Within r2SCAN+U, V4MgO9 (space group P4/n) (remark: without scattering by spins) is found to have an a-axis lattice thermal conductivity κ_lat at room temperature (r2SCAN+U, phonon BTE) of 2.04 W/m·K, a lattice thermal conductivity along the b axis at room temperature (BTE, r2SCAN+U) of 2.04 W/m·K, a κ_ph ∥ c (300 K, BTE, r2SCAN with Hubbard U) of 1.31 W/m·K, a maximum directional κ_L at room temperature from the r2SCAN+U phonon Boltzmann transport equation of 2.04 W/m·K and an average κ_L at room temperature without isotope scattering (r2SCAN+U, phonon BTE) of 1.81 W/m·K.

Within r2SCAN+U, LiCaP (space group Pnma) is found to have an a-axis lattice thermal conductivity κ_lat at room temperature (r2SCAN+U, phonon BTE) of 4.83 W/m·K, a lattice thermal conductivity along the b axis at room temperature (BTE, r2SCAN+U) of 5.76 W/m·K, a κ_ph ∥ c (300 K, BTE, r2SCAN with Hubbard U) of 3.48 W/m·K, a maximum directional κ_L at room temperature from the r2SCAN+U phonon Boltzmann transport equation of 5.76 W/m·K, a thermal-conductivity-weighted median phonon mean free path Λ_50 at room temperature (Boltzmann transport, r2SCAN with Hubbard U) of 21.6 nm and an average κ_L at room temperature without isotope scattering (r2SCAN+U, phonon BTE) of 4.77 W/m·K.

Cu2BaO3 (space group Cmmm) was studied in r2SCAN+U (remark: without scattering by spins), where its a-axis lattice thermal conductivity κ_lat at room temperature (r2SCAN+U, phonon BTE) equals 9.15 W/m·K, its lattice thermal conductivity along the b axis at room temperature (BTE, r2SCAN+U) equals 7.39 W/m·K, its κ_ph ∥ c (300 K, BTE, r2SCAN with Hubbard U) equals 3.72 W/m·K, its maximum directional κ_L at room temperature from the r2SCAN+U phonon Boltzmann transport equation equals 9.15 W/m·K and its average κ_L at room temperature without isotope scattering (r2SCAN+U, phonon BTE) equals 6.79 W/m·K.

Within r2SCAN+U, calcite-type vanadium borate (remark: without scattering by spins) is found to have an a-axis lattice thermal conductivity κ_lat at room temperature (r2SCAN+U, phonon BTE) of 32.57 W/m·K, a lattice thermal conductivity along the b axis at room temperature (BTE, r2SCAN+U) of 32.57 W/m·K, a κ_ph ∥ c (300 K, BTE, r2SCAN with Hubbard U) of 31.18 W/m·K, a maximum directional κ_L at room temperature from the r2SCAN+U phonon Boltzmann transport equation of 32.57 W/m·K and an average κ_L at room temperature without isotope scattering (r2SCAN+U, phonon BTE) of 32.39 W/m·K.

Within r2SCAN+U, Gd2MoO6 (space group C2/c) (remark: without scattering by spins) is found to have an a-axis lattice thermal conductivity κ_lat at room temperature (r2SCAN+U, phonon BTE) of 2.49 W/m·K, a lattice thermal conductivity along the b axis at room temperature (BTE, r2SCAN+U) of 2.32 W/m·K, a κ_ph ∥ c (300 K, BTE, r2SCAN with Hubbard U) of 3.24 W/m·K, a maximum directional κ_L at room temperature from the r2SCAN+U phonon Boltzmann transport equation of 3.30 W/m·K and an average κ_L at room temperature without isotope scattering (r2SCAN+U, phonon BTE) of 2.71 W/m·K.